Calculated properties

rhombohedral Fe$_2$CoIrSc$_4$ [R-3m] by PBEsol+DMFT → γ 31.448 mJ/(mol K²)
NbW3 [Immm] by PBEsol+DMFT → γ 3.544 mJ/(mol K²)
orthorhombic CuNiPtSc [Pmmm] by PBEsol+DMFT → γ 2.500 mJ/(mol K²)
MoPt2-type Pt$_2$V by PBEsol+DMFT → γ 6.099 mJ/(mol K²)
Co$_2$AsTe$_2$, freestanding sheet, bilayer, 180° twist, Te on top of Co by PBEsol+DMFT → γ 9.025 mJ/(mol K²)
orthorhombic Nb$_2$VZrN$_4$ [Pmm2] by PBEsol+DMFT → γ 12.184 mJ/(mol K²)
L12 titanium trialuminide (TiAl3) [Pm-3m] by PBEsol+DMFT → γ 5.792 mJ/(mol K²)
(10-10)-oriented trigonal PdCo$_5$ surface [P-3m1], 4.4-Å-thick slab by PBEsol+DMFT → γ 207.42 mJ/(mol K²)
monoclinic VTi$_2$HfSe$_8$ [P2/m], freestanding sheet, 1 ML by PBEsol+DMFT → γ 72.71 mJ/(mol K²)
rhombohedral W$_3$V$_2$Ti$_2$ [R-3m] by PBEsol+DMFT → γ 31.423 mJ/(mol K²)
trigonal VW$_2$S$_5$Te [P3m1] by PBEsol+DMFT → γ 12.357 mJ/(mol K²)
BeCu4S5 [R3m], -1% biaxial strain in the (11-20) plane by PBEsol+DMFT → γ 14.91 mJ/(mol K²)